Computed values

[r²SCAN+rVV10] La2InBi4 in P-4m2: unit cell volume (Z = 1) = 228.9 Å³
[DFT-LDA] 4H-germanium: unit cell volume (8 atoms) = 178.3 Å³
[DFT (PBEsol)] Ba4PoTe3 in Pm-3m: unit cell volume (8 atoms) = 339.5 Å³
[DFT (r2SCAN)] Ti7B10C2 in R-3m: unit cell volume (hexagonal axes) = 505.0 Å³, number of atoms in the cell = 57
[DFT (PBEsol)] PbAl2HfO6 in P4/mmm: unit cell volume = 101.6 Å³, number of atoms in the cell = 10
[DFT (r2SCAN)] KIBr2 in R-3m: unit cell volume (hexagonal axes) = 584.2 Å³, number of formula units Z = 3, volume per atom = 48.69 Å³
[DFT (PBEsol)] Zr2Al in I4/mmm: unit cell volume = 120.7 Å³, number of formula units Z = 2
[DFT (PBE)] NaLiTa2O6 in Cmmm: unit cell volume = 238.7 Å³, number of formula units Z = 2
[hybrid DFT (HSE06)] half-Heusler LuNiBi in F-43m: unit cell volume = 257.4 Å³, number of formula units Z = 4, volume per atom = 21.45 Å³
[DFT (r2SCAN)] Ti3ZnC2O2 in P-3m1: unit cell volume = 89.76 Å³, number of atoms in the cell = 8
[DFT (r2SCAN)] CoPd2 in Immm: unit cell volume (6 atoms) = 83.51 Å³
[DFT (r2SCAN)] Sr2Au3In4 in P-62m: unit cell volume = 906.1 Å³, number of atoms in the cell = 36
[PBE+U] Mg5Eu9Ni4 in P4/mmm: unit cell volume = 519.1 Å³, number of formula units Z = 1, volume per atom = 28.84 Å³
[GFN1-xTB (tight binding)] titanium(IV) sulfide in I4/m: unit cell volume = 513.4 Å³, number of formula units Z = 8
[GFN1-xTB (tight binding)] NbWSe4 in P-6m2: unit cell volume = 110.0 Å³, number of formula units Z = 1
[DFT (r2SCAN)] HfW2B4 in Immm: unit cell volume (14 atoms) = 141.3 Å³, volume per atom = 10.09 Å³
[PET-OMat-S+D3(BJ) (machine-learned potential)] KLaNBr in R3m: unit cell volume (hexagonal axes) = 299.0 Å³, number of formula units Z = 3
[MACE-MPA-0 (machine-learned potential)] SnSiO4 in F-43m: unit cell volume (24 atoms) = 550.3 Å³, volume per atom = 22.93 Å³
[DFT (r2SCAN)] NiPd3Ge4 in Cc: unit cell volume (Z = 4) = 495.3 Å³
[DFT (r2SCAN)] NiSbAs in Pmn21: unit cell volume = 111.6 Å³, number of atoms in the cell = 6
[DFT (r2SCAN)] LaYIrO5 in P2/m: unit cell volume = 457.9 Å³, number of formula units Z = 4
[DFT (r2SCAN)] cadmium pyroniobate in C2/m: unit cell volume (22 atoms) = 340.7 Å³
[PET-MAD-S 1.6 (machine-learned potential)] Sb2GaP2As in P3m1 (remark: doubtful: it relaxed to a cell whose proportions differ from the given one's by over 8%): unit cell volume = 179.4 Å³, number of formula units Z = 1
[r²SCAN+SOC] LaGa2Al4 in Cmmm: unit cell volume (14 atoms) = 268.9 Å³